First-principles data

Task: estimate the DFT-HSE06 result for In5P3S3 in Pmm2.
Answer: unit cell volume (11 atoms) 294.8 Å³ and volume per atom 26.80 Å³

Q: What does DFT-PBEsol give for MgZnNF in P-6m2?
A: The unit cell volume (Z = 1) is 47.58 Å³.

Task: estimate the DFT-PBEsol result for NaHg2GaS4 in C2.
Answer: unit cell volume 387.8 Å³ and number of atoms in the cell 16

Task: estimate the DFT-r2SCAN result for BaTa2O6 in C2/m.
Answer: unit cell volume (Z = 2) 282.1 Å³ and volume per atom 15.67 Å³

Task: estimate the DFT-r2SCAN result for ordered Sr0.5Ca0.5 in Pm-3m.
Answer: unit cell volume (2 atoms) 99.40 Å³ and volume per atom 49.70 Å³

Q: What does DFT-PBEsol give for Nb2O5 in Pmmn?
A: The unit cell volume (14 atoms) is 194.6 Å³.

Task: estimate the PBE+rVV10L result for LaGa2 in P6/mmm.
Answer: unit cell volume 71.37 Å³ and number of formula units Z 1

Q: What does r²SCAN+rVV10 give for In5Te6 in C2/m?
A: The unit cell volume (Z = 2) is 668.8 Å³ and the volume per atom is 30.40 Å³.

Q: What does DFT-r2SCAN give for Ca4Ni3PtGa2 in Cm?
A: The unit cell volume is 395.2 Å³ and the number of formula units Z is 2.

Task: estimate the DFT-r2SCAN result for TlAgMnSnI6 in R3.
Answer: unit cell volume (hexagonal axes) 1142 Å³ and number of formula units Z 3

Task: estimate the DFT-PBE result for TiAgAl2 in P4/mmm.
Answer: unit cell volume (4 atoms) 65.04 Å³ and volume per atom 16.26 Å³

Task: estimate the DFT-PBEsol result for Rb2Ga2SiGe in P-6m2.
Answer: unit cell volume 173.3 Å³ and number of formula units Z 1